{"compound": "Ba2HfO4", "space_group": "I4/mmm", "method": "DFT-r2SCAN", "unit cell volume (14 atoms) [Å³]": 234.0}
{"compound": "ordered Zn0.5Cd0.5Se0.25Te0.75", "space_group": "C2", "method": "DFT-PBEsol", "unit cell volume (16 atoms) [Å³]": 469.1}
{"compound": "HfTiN2", "space_group": "C2/m", "method": "SevenNet-l3i5 (machine-learned potential)", "unit cell volume [Å³]": 172.7, "number of formula units Z": 4}
{"compound": "La4PCl5", "space_group": "C2/m", "method": "r2SCAN+rVV10", "unit cell volume (20 atoms) [Å³]": 592.0}
{"compound": "Mo3Ag", "space_group": "Pm-3n", "method": "DFT-PBEsol", "unit cell volume (8 atoms) [Å³]": 124.0}
{"compound": "Ba2Al2P2N", "space_group": "I4/mmm", "method": "DFT-PBEsol", "unit cell volume (14 atoms) [Å³]": 329.3}
{"compound": "TlBiW2O8", "space_group": "I-4", "method": "r2SCAN+rVV10", "unit cell volume [Å³]": 350.2, "number of atoms in the cell": 24, "volume per atom [Å³]": 14.59}
{"compound": "InB4N5", "space_group": "Imm2", "method": "DFT-PBEsol", "unit cell volume [Å³]": 146.1, "number of atoms in the cell": 20}
{"compound": "TlYbZnCl7", "space_group": "P-1", "method": "DFT-r2SCAN", "unit cell volume (40 atoms) [Å³]": 1085, "volume per atom [Å³]": 27.13}
{"compound": "Ni2CuSn", "space_group": "F-43m", "method": "DFT-r2SCAN", "unit cell volume (16 atoms) [Å³]": 208.8}
{"compound": "LiP3O8", "space_group": "C2/m", "method": "MACE-MPA-0 (machine-learned potential)", "remark": "doubtful: it relaxed to a cell whose proportions differ from the given one's by over 8%", "unit cell volume [Å³]": 310.7, "number of formula units Z": 2, "volume per atom [Å³]": 12.94}
{"compound": "ordered Hf0.25Zr0.5Ti0.25O2", "space_group": "Pm", "method": "DFT-PBEsol", "unit cell volume (12 atoms) [Å³]": 133.5}